Compound; Space group; Method; Remark; Result
PdFe2Mn; I4/mmm; OFR2; not the ground state; magnetic moment 9.16 μB per formula unit
TlBiS2; R-3m; r²SCAN; -; total spin moment 0.00 μB/formula unit